formula; space group; theory; result
CrCl2; Pnnm, no. 58; PET-OMATPES (a learned potential that was trained on r2SCAN), at its own relaxed structure and not DFT's; "volume of the conventional unit cell (6 atoms) 139.3 Å³; volume per atom 23.21 Å³"
TcFe2B; Cmcm; r²SCAN; "cell volume 167.8 Å³; number of atoms in the cell 16"
Ba3HfNb4O15; P4bm, no. 100; r2SCANh; volume of the conventional unit cell (Z = 2) 646.3 Å³
InGaBi2; P3m1, no. 156; PBEsol; "unit cell volume 139.0 Å³; number of formula units Z 1; volume per atom 34.75 Å³"
B33 ZrPd; -; PET-OMAD-S (machine-learned potential); unit-cell volume (Z = 4) 147.9 Å³
L12 Ag3Au; -; PBEsol; "volume of the conventional unit cell 66.73 Å³; number of atoms in the cell 4; volume per atom 16.68 Å³"
beta-CdTeO3; -; revPBE+D3; "volume of the unit cell 1198 Å³; number of formula units Z 16; volume per atom 14.98 Å³"
Tl2Se3(PF6)2; P1; HSE06; cell volume (Z = 1) 397.5 Å³
K2NaSbS4; I-42m, no. 121; PBE+D4; "conventional cell volume (16 atoms) 425.1 Å³; volume per atom 26.57 Å³"
Cs2ScInBr6; P-6m2, no. 187; r2SCAN+rVV10; "volume of the unit cell (Z = 2) 764.0 Å³; volume per atom 38.20 Å³"
full-Heusler NbFe2Ga; -; SCAN; "unit cell volume 202.8 Å³; number of atoms in the cell 16; volume per atom 12.68 Å³"
Pt3Cu3Al2; R-3m, no. 166; PET-OMat-S (machine-learned potential); "cell volume (hexagonal axes, 24 atoms) 345.7 Å³; volume per atom 14.40 Å³"
HfTi3Se8; C2/m, no. 12; PET-MAD-S 1.6 (machine-learned potential); "cell volume 548.1 Å³; number of formula units Z 2; volume per atom 22.84 Å³"
Pt2Te3; R-3; optB86b-vdW; "unit cell volume (hexagonal axes) 737.1 Å³; number of atoms in the cell 30"
Mg3Y4Co2; P2/m, no. 10; SevenNet-0 (machine-learned potential); "cell volume V (9 atoms) 215.7 Å³; volume per atom 23.97 Å³"
Ti4PtNiAl6; Imm2, no. 44; r²SCAN; "unit cell volume (24 atoms) 361.2 Å³; volume per atom 15.05 Å³"